Simulation summary

r2SCAN+rVV10 gives triclinic C₃₂H₂₈MnO₁₀ (P1̄, #2) a unit cell volume (71 atoms) of 678.8 Å³.

LDA predicts that trigonal Ca₃SnI₈ (P3m1, #156) has a unit cell volume (12 atoms) of 449.0 Å³.

HSE06 gives rock-salt InN (Fm-3m) a unit cell volume of 99.80 Å³, a number of atoms in the cell of 8 and a volume per atom of 12.48 Å³.

r2SCAN+rVV10 predicts that L12 TiIr₃ has a unit cell volume (Z = 1) of 57.08 Å³ and a volume per atom of 14.27 Å³.

GGA-PBE predicts that tetragonal PbCaTi₂O₆ (P4/mmm, #123) has a unit cell volume of 120.9 Å³ and a number of formula units Z of 1.

r²SCAN gives trigonal HfV₃Pb₂C₂ (P3m1, #156) a unit cell volume of 121.8 Å³, a number of atoms in the cell of 8 and a volume per atom of 15.22 Å³.

r²SCAN gives monoclinic BaIn₁₁Ga (C2/m, #12) a unit cell volume (Z = 2) of 716.0 Å³.

HSE06 predicts that orthorhombic Sc₄InGa (Amm2, #38) has a unit cell volume of 262.5 Å³ and a number of atoms in the cell of 12.